Crystal	Space group	Theory	Result
NbIr5	P2/m	r2SCAN+rVV10	unit cell volume (6 atoms) 87.19 Å³
Ge4PbSe3Te2	R3m	PET-OMAD-S (machine-learned potential)	unit cell volume (hexagonal axes) 742.2 Å³; number of atoms in the cell 30